First-principles data

HgInS2 (No. 166)
functional: r2SCAN
volume of the unit cell (hexagonal axes): 259.2 Å³
number of formula units Z: 3

K3FeAs2O6 (No. 164)
functional: r²SCAN+U
unit cell volume: 187.3 Å³
number of formula units Z: 1
volume per atom: 15.61 Å³

Sc3InN4 (Pm-3m)
functional: LDA
volume of the unit cell: 90.58 Å³
number of formula units Z: 1

AgScZrTiTe6 (No. 1)
functional: r2SCAN
unit cell volume (Z = 1): 318.6 Å³

NaNi2P (P63/mmc)
functional: r2SCAN
volume of the unit cell (Z = 2): 128.2 Å³

Sc2Ni3Ge2 (Cm)
functional: r2SCAN
cell volume V (Z = 2): 206.7 Å³

SnAs2O7 (No. 14)
functional: r2SCAN
volume of the unit cell: 560.8 Å³
number of formula units Z: 4

VFe2AlB4 (No. 47)
functional: r2SCAN
conventional cell volume (8 atoms): 68.64 Å³